DFT results

With r2SCAN, we obtain for PtTlH4 (C2/c) an absorptive part of the interband relative permittivity at 3 eV of 4.5 and an absorptive part of the interband relative permittivity at 5 eV of 5.6. Calculations on Pd3Au3Zn2 (P-62m) with r2SCAN yield an absorptive part of the interband relative permittivity at 3 eV of 9.9 and an absorptive part of the interband relative permittivity at 5 eV of 4.8. With r2SCAN, we obtain for La2Pd2Al3 (C2/m) an absorptive part of the interband relative permittivity at 3 eV of 8.9 and an absorptive part of the interband relative permittivity at 5 eV of 7.2. Calculations on Pd2AgGe4 (R-3m) with r2SCAN yield an absorptive part of the interband relative permittivity at 3 eV of 10 and an absorptive part of the interband relative permittivity at 5 eV of 6.0. With r2SCAN, we obtain for Sr2Mo3As3 (P-6m2) an absorptive part of the interband relative permittivity at 0.5 eV of 6.4, an absorptive part of the interband relative permittivity at 0.75 eV of 4.7, an absorptive part of the interband relative permittivity at 1 eV of 7.6, an absorptive part of the interband relative permittivity at 1.25 eV of 7.8, an absorptive part of the interband relative permittivity at 1.5 eV of 8.6 and an absorptive part of the interband relative permittivity at 2 eV of 15. With r2SCAN, we obtain for VCoRhGe (I-4m2) an absorptive part of the interband relative permittivity at 3 eV of 25 and an absorptive part of the interband relative permittivity at 5 eV of 10. With r2SCAN+rVV10, we obtain for ZnIn5Se8 (F-43m) an absorptive part of the interband relative permittivity at 0.5 eV of 6.4, an absorptive part of the interband relative permittivity at 0.75 eV of 0.26, an absorptive part of the interband relative permittivity at 1 eV of 0.30, an absorptive part of the interband relative permittivity at 1.25 eV of 0.00, an absorptive part of the interband relative permittivity at 1.5 eV of 0.00 and an absorptive part of the interband relative permittivity at 2 eV of 0.60. With r2SCAN, we obtain for CaSc3Cu8 (P3m1) an absorptive part of the interband relative permittivity at 0.5 eV of 108, an absorptive part of the interband relative permittivity at 0.75 eV of 56, an absorptive part of the interband relative permittivity at 1 eV of 33, an absorptive part of the interband relative permittivity at 1.25 eV of 28, an absorptive part of the interband relative permittivity at 1.5 eV of 20 and an absorptive part of the interband relative permittivity at 2 eV of 12. Calculations on Ru2Rh3Pt (Cmcm) with r2SCAN yield an absorptive part of the interband relative permittivity at 3 eV of 19 and an absorptive part of the interband relative permittivity at 5 eV of 5.0. Calculations on Ca4Ga3Ge (Pmm2) with r2SCAN yield an absorptive part of the interband relative permittivity at 3 eV of 11 and an absorptive part of the interband relative permittivity at 5 eV of 6.1. With r2SCAN, we obtain for CoNi2 (Immm) an absorptive part of the interband relative permittivity at 0.5 eV of 73, an absorptive part of the interband relative permittivity at 0.75 eV of 63, an absorptive part of the interband relative permittivity at 1 eV of 42, an absorptive part of the interband relative permittivity at 1.25 eV of 35, an absorptive part of the interband relative permittivity at 1.5 eV of 26 and an absorptive part of the interband relative permittivity at 2 eV of 23. With r2SCAN, we obtain for Sr5CaAg6 (Immm) an absorptive part of the interband relative permittivity at 0.5 eV of 10, an absorptive part of the interband relative permittivity at 0.75 eV of 3.5, an absorptive part of the interband relative permittivity at 1 eV of 3.0, an absorptive part of the interband relative permittivity at 1.25 eV of 3.0, an absorptive part of the interband relative permittivity at 1.5 eV of 3.9 and an absorptive part of the interband relative permittivity at 2 eV of 8.3. With r2SCAN, we obtain for V3Ir4Al8 (Pm-3m) an absorptive part of the interband relative permittivity at 3 eV of 9.4 and an absorptive part of the interband relative permittivity at 5 eV of 7.8. With r2SCAN, we obtain for SrAu4In2Al (R-3m) an absorptive part of the interband relative permittivity at 0.5 eV of 52, an absorptive part of the interband relative permittivity at 0.75 eV of 60, an absorptive part of the interband relative permittivity at 1 eV of 46, an absorptive part of the interband relative permittivity at 1.25 eV of 26, an absorptive part of the interband relative permittivity at 1.5 eV of 26 and an absorptive part of the interband relative permittivity at 2 eV of 22. Calculations on Y2ScMgN (P4/mmm) with r2SCAN yield an absorptive part of the interband relative permittivity at 0.5 eV of 18, an absorptive part of the interband relative permittivity at 0.75 eV of 19, an absorptive part of the interband relative permittivity at 1 eV of 19, an absorptive part of the interband relative permittivity at 1.25 eV of 18, an absorptive part of the interband relative permittivity at 1.5 eV of 14 and an absorptive part of the interband relative permittivity at 2 eV of 15. Calculations on MgNiPdAl (F-43m) with r2SCAN yield an absorptive part of the interband relative permittivity at 3 eV of 9.2 and an absorptive part of the interband relative permittivity at 5 eV of 6.6. With r2SCAN, we obtain for Mg2AgAu5 (I4/mmm) an absorptive part of the interband relative permittivity at 3 eV of 6.7 and an absorptive part of the interband relative permittivity at 5 eV of 4.0. Calculations on Ca2GaSn2 (P4/mbm) with r2SCAN yield an absorptive part of the interband relative permittivity at 0.5 eV of 57, an absorptive part of the interband relative permittivity at 0.75 eV of 48, an absorptive part of the interband relative permittivity at 1 eV of 39, an absorptive part of the interband relative permittivity at 1.25 eV of 22, an absorptive part of the interband relative permittivity at 1.5 eV of 16 and an absorptive part of the interband relative permittivity at 2 eV of 19. With r2SCAN, we obtain for SrCaNi8Sn4 (I422) an absorptive part of the interband relative permittivity at 3 eV of 11 and an absorptive part of the interband relative permittivity at 5 eV of 7.9. With r2SCAN, we obtain for AgIn2Ga2 (Ibam) an absorptive part of the interband relative permittivity at 3 eV of 7.1 and an absorptive part of the interband relative permittivity at 5 eV of 2.9. Calculations on Sr6PdPt2 (P-31m) with r2SCAN yield an absorptive part of the interband relative permittivity at 3 eV of 4.7 and an absorptive part of the interband relative permittivity at 5 eV of 2.8. Calculations on Li2Pd5Sn (I4/mmm) with r2SCAN yield an absorptive part of the interband relative permittivity at 0.5 eV of 71, an absorptive part of the interband relative permittivity at 0.75 eV of 65, an absorptive part of the interband relative permittivity at 1 eV of 40, an absorptive part of the interband relative permittivity at 1.25 eV of 27, an absorptive part of the interband relative permittivity at 1.5 eV of 19 and an absorptive part of the interband relative permittivity at 2 eV of 18. With r2SCAN, we obtain for FePt3 (Cmmm) an absorptive part of the interband relative permittivity at 3 eV of 14 and an absorptive part of the interband relative permittivity at 5 eV of 6.0. Calculations on Fr2TaPo3O12 (R-3m) with r2SCAN yield an absorptive part of the interband relative permittivity at 3 eV of 3.3 and an absorptive part of the interband relative permittivity at 5 eV of 1.3. Calculations on Pd6Zn5In (Cmmm) with r2SCAN yield an absorptive part of the interband relative permittivity at 3 eV of 8.7 and an absorptive part of the interband relative permittivity at 5 eV of 7.8. Calculations on BaLaAl2Ge (Cmcm) with r2SCAN yield an absorptive part of the interband relative permittivity at 3 eV of 13 and an absorptive part of the interband relative permittivity at 5 eV of 7.7. Calculations on Sr2RhCu (Amm2) with r2SCAN yield an absorptive part of the interband relative permittivity at 0.5 eV of 52, an absorptive part of the interband relative permittivity at 0.75 eV of 33, an absorptive part of the interband relative permittivity at 1 eV of 23, an absorptive part of the interband relative permittivity at 1.25 eV of 17, an absorptive part of the interband relative permittivity at 1.5 eV of 16 and an absorptive part of the interband relative permittivity at 2 eV of 13. With r2SCAN+rVV10, we obtain for La2PS (R-3m) an absorptive part of the interband relative permittivity at 3 eV of 5.4 and an absorptive part of the interband relative permittivity at 5 eV of 7.1. With r2SCAN, we obtain for BaCa2RhIn (P4/mmm) an absorptive part of the interband relative permittivity at 0.5 eV of 29, an absorptive part of the interband relative permittivity at 0.75 eV of 16, an absorptive part of the interband relative permittivity at 1 eV of 14, an absorptive part of the interband relative permittivity at 1.25 eV of 14, an absorptive part of the interband relative permittivity at 1.5 eV of 12 and an absorptive part of the interband relative permittivity at 2 eV of 12. Calculations on Ta5Nb (Cmmm) with r2SCAN yield an absorptive part of the interband relative permittivity at 0.5 eV of 42, an absorptive part of the interband relative permittivity at 0.75 eV of 13, an absorptive part of the interband relative permittivity at 1 eV of 8.8, an absorptive part of the interband relative permittivity at 1.25 eV of 8.5, an absorptive part of the interband relative permittivity at 1.5 eV of 8.0 and an absorptive part of the interband relative permittivity at 2 eV of 6.7. Calculations on Sc2Fe3Ru (P63/mmc) with r2SCAN yield an absorptive part of the interband relative permittivity at 3 eV of 18 and an absorptive part of the interband relative permittivity at 5 eV of 8.8. With r2SCAN, we obtain for TaV2W3 (P4/mmm) an absorptive part of the interband relative permittivity at 3 eV of 20 and an absorptive part of the interband relative permittivity at 5 eV of 22.